Simulation summary

| compound | symmetry | theory | electron mass in the lightest direction [mₑ] | electron mass in the heaviest direction [mₑ] | electrons' distance to the next band at their edge [eV] | electrons' least distance to the next band, among the states near their edge [eV] | distance from the electrons' edge to the other spin's [eV] | hole mass in the lightest direction [mₑ] |
|---|---|---|---|---|---|---|---|---|
| Mg3VO4 | R-3m | r2SCAN+U | 0.39 | 0.39 | 1.13 | 0.99 | 0.00 | 4.25 |